DFT-r2SCAN run on Y4Pt9Al27 intermetallic [C2/m, monoclinic] finished: cell volume V (80 atoms) = 1382 Å³
DFT-PBEsol run on Ba2Sr2InGa3Al4 [I4mm] finished: cell volume V = 634.9 Å³, number of atoms in the cell = 24, volume per atom = 26.45 Å³
r2SCAN+rVV10 run on chalcopyrite CuGaS2 [I-42d] finished: cell volume V = 294.1 Å³, number of atoms in the cell = 16
DFT-HSE06 run on MgCd2ZnO4 (magnesium cadmium zinc oxide) [Pm, monoclinic] finished: cell volume V (8 atoms) = 111.5 Å³, volume per atom = 13.93 Å³
rVV10 run on SbNbSe4 [P-6m2, hexagonal] finished: cell volume V (6 atoms) = 150.8 Å³, volume per atom = 25.13 Å³
MACE-MPA-0 (machine-learned potential) run on MgSc2Ni [P4/mmm] finished: cell volume V = 79.15 Å³, number of atoms in the cell = 4, volume per atom = 19.79 Å³
DFT-r2SCAN run on MgNiTh2N4 (magnesium nickel thorium nitride) [Pmm2, orthorhombic] finished: cell volume V (Z = 1) = 120.3 Å³
r2SCAN+rVV10 run on ZnBe2Te3 (zinc beryllium telluride) [P3m1, trigonal] finished: cell volume V = 145.8 Å³, number of atoms in the cell = 6
DFT (LDA) run on VIrRhCo [Pmmm] finished: cell volume V = 48.98 Å³, number of atoms in the cell = 4
PBE+D3(BJ) run on GaS [P63mc] finished: cell volume V (Z = 8) = 347.4 Å³
DFT-r2SCAN run on Cu6InSn [Pmm2] finished: cell volume V = 111.4 Å³, number of formula units Z = 1, volume per atom = 13.92 Å³
SevenNet-l3i5 (machine-learned potential) run on Mn4FeCo3 intermetallic [Pmmm, orthorhombic] finished: cell volume V (8 atoms) = 86.66 Å³
r2SCAN+U run on Mn3AsO8 [P63mc] finished: cell volume V (Z = 2) = 248.4 Å³
DFT-PBEsol run on In6GaAlP8 [Pm] finished: cell volume V = 385.0 Å³, number of atoms in the cell = 16, volume per atom = 24.06 Å³
SevenNet-l3i5+D3(BJ) (machine-learned potential) run on As2Se3 [C2/m, monoclinic] finished: cell volume V = 461.2 Å³, number of atoms in the cell = 20, volume per atom = 23.06 Å³
DFT-HSE06 run on CoCrVO5 (cobalt chromium vanadium oxide) [C2/c, monoclinic] finished: cell volume V = 377.3 Å³, number of atoms in the cell = 32
MACE-MPA-0 (machine-learned potential) run on Hg3Be3SeTe5 [P3m1, trigonal] finished: cell volume V (Z = 1) = 341.4 Å³
r2SCAN+rVV10 run on N4O4 [P4_2/mnm, tetragonal] finished: cell volume V = 244.0 Å³, number of formula units Z = 2
vdW-DF-cx run on tetragonal VLaO4 [I4_1/amd, tetragonal] finished: cell volume V = 365.0 Å³, number of atoms in the cell = 24, volume per atom = 15.21 Å³
optB88-vdW run on ZrPSe [Immm, orthorhombic] finished: cell volume V (Z = 4) = 235.8 Å³
DFT-r2SCAN run on Li3CuCl4 (lithium copper chloride) [Pmn2_1, orthorhombic] finished: cell volume V (Z = 2) = 321.6 Å³
PET-OMat-S (machine-learned potential) run on Zr2VCo2Cu intermetallic [C2/m, monoclinic] finished: cell volume V = 176.6 Å³, number of formula units Z = 2, volume per atom = 14.72 Å³
vdW-DF-C09 run on Cu2InGaO4 (copper indium gallium oxide) [P-3m1, trigonal] finished: cell volume V (8 atoms) = 99.77 Å³, volume per atom = 12.47 Å³
DFT-PBEsol run on Y4GeO8 [C2/m] finished: cell volume V = 358.9 Å³, number of atoms in the cell = 26